Computed values

We ran GGA-PBE on SiPN₃ [Amm2, no. 38] and found that its conventional cell volume is 110.5 Å³ and its number of atoms in the cell is 10. We ran r²SCAN on CaSn₂ [R3̄m, no. 166] and found that its unit cell volume (hexagonal axes, 9 atoms) is 283.5 Å³. We ran HSEsol on BaSr₂ZrAl₂O₉ [P3̄m1, no. 164] and found that its volume of the conventional unit cell (Z = 1) is 179.2 Å³. When rock-salt LuS [Fm3̄m, no. 225] is calculated with PBE+D3, the unit-cell volume is 151.9 Å³ and the number of formula units Z is 4. When BiNiSe [P3m1, no. 156] is calculated with r²SCAN+rVV10, the cell volume is 62.22 Å³ and the number of formula units Z is 1. We ran GGA-PBEsol on CNGS (Ca₃Ga₃Si₂NbO₁₄) and found that its unit cell volume is 280.8 Å³ and its number of formula units Z is 1. When NiCo₃Al₄ [Cmmm, no. 65] is calculated with r²SCAN, the volume of the conventional unit cell (Z = 2) is 181.9 Å³. We ran r²SCAN on Tl₂SbF₅ [Cmcm, no. 63] and found that its cell volume V is 600.3 Å³ and its number of atoms in the cell is 32. We ran MACE-MPA-0 (machine-learned potential) on ZnC₄H₄Se₄ [C2, no. 5] and found that its conventional cell volume is 499.0 Å³ and its number of formula units Z is 2. We ran PET-MAD-S 1.6 (machine-learned potential) on Ru₂Ge [Immm, no. 71] and found that its unit cell volume (6 atoms) is 85.91 Å³ and its volume per atom is 14.32 Å³. We ran vdW-DF3-opt2 on CsSrInCl₆ [P312, no. 149] and found that its unit-cell volume (9 atoms) is 318.8 Å³. When PtCu2Al [C2/m] is calculated with PET-OMat-S (machine-learned potential), the volume of the conventional unit cell (Z = 2) is 107.0 Å³ and the volume per atom is 13.38 Å³. When Si3As4 [I-43d] is calculated with PET-MAD-S 1.6 (machine-learned potential), the volume of the conventional unit cell (Z = 4) is 597.0 Å³. When La2GaAlO6 [C2/m] is calculated with MACE-MPA-0 (machine-learned potential), the conventional cell volume is 233.0 Å³ and the number of formula units Z is 2. We ran r²SCAN+rVV10 on W₂XeS₄ [P6̄m2, no. 187] and found that its unit-cell volume (14 atoms) is 353.1 Å³. When LaIr₃B₂ [P6/mmm, no. 191] is calculated with r²SCAN, the volume of the unit cell is 83.34 Å³ and the number of atoms in the cell is 6. When chi-WCo₃ is calculated with PET-OMat-S (machine-learned potential), the unit cell volume (8 atoms) is 92.19 Å³ and the volume per atom is 11.52 Å³. We ran B3PW91 on Mg3Al2Se6 [R3] and found that its cell volume (hexagonal axes, 33 atoms) is 882.5 Å³. We ran r²SCAN on Ti₄PdCu [Cmmm, no. 65] and found that its unit cell volume (12 atoms) is 188.4 Å³. When hexagonal V₂N is calculated with PET-OMAD-S (machine-learned potential), the unit-cell volume (Z = 3) is 91.36 Å³ and the volume per atom is 10.15 Å³. We ran MACE-MPA-0 (machine-learned potential) on Ti₃Mn [Immm, no. 71] and found that its unit cell volume (8 atoms) is 119.7 Å³. We ran GGA-PBE on CaF₂ [Pnma, no. 62] and found that its unit cell volume is 155.2 Å³ and its number of formula units Z is 4. We ran r²SCAN+U on SrZnCr(PO₄)₂ [P1̄, no. 2] and found that its unit-cell volume (26 atoms) is 310.7 Å³. We ran r²SCAN+rVV10 on OsO₃F₂ [P2₁/c, no. 14] and found that its conventional cell volume is 304.8 Å³ and its number of atoms in the cell is 24.